GGA-PBE gives orthorhombic scandium vanadium carbide Sc2VC4 (No. 72) a unit cell volume (28 atoms) of 323.1 Å³.
GGA-PBEsol predicts that tetragonal BaCuSeF (No. 129) has a unit cell volume of 157.0 Å³ and a number of atoms in the cell of 8.
MACE-MPA-0 (machine-learned potential) gives tetragonal hafnium zirconium titanium oxide HfZr2TiO8 (No. 111) a unit cell volume of 134.3 Å³, a number of formula units Z of 1 and a volume per atom of 11.19 Å³.
r²SCAN predicts that orthorhombic Y-Ni-Ru-Al compound Y2NiRuAl (No. 44) has a unit cell volume of 193.9 Å³, a number of formula units Z of 2 and a volume per atom of 19.39 Å³.
r2SCAN+rVV10 predicts that monoclinic thallium erbium thulium telluride Tl3ErTm2Te6 (No. 12) has a unit cell volume (Z = 2) of 799.4 Å³.
GGA-PBE predicts that cubic Na4AuB3O6 (No. 229) has a unit cell volume (Z = 2) of 532.0 Å³ and a volume per atom of 19.00 Å³.
HSE gives cubic Rh-Cu compound RhCu2 (No. 227) a unit cell volume (24 atoms) of 301.5 Å³.
optB88-vdW predicts that tetragonal PtOS (No. 129) has a unit cell volume (6 atoms) of 78.49 Å³.
GGA-PBE gives Hf5Os4Ir (P4/mmm) a unit cell volume of 173.9 Å³ and a number of atoms in the cell of 10.
PET-MAD-S 1.6 (machine-learned potential) predicts that tetragonal gallium aluminum arsenide Ga3AlAs4 (No. 115) has a unit cell volume of 182.8 Å³, a number of formula units Z of 1 and a volume per atom of 22.85 Å³.
GGA-PBEsol gives K2Mn2STeSe (Cm) a unit cell volume of 394.4 Å³ and a number of formula units Z of 2.
r²SCAN gives rhombohedral sodium bismuth selenide NaBiSe2 (No. 166) a unit cell volume (hexagonal axes, 12 atoms) of 322.8 Å³ and a volume per atom of 26.90 Å³.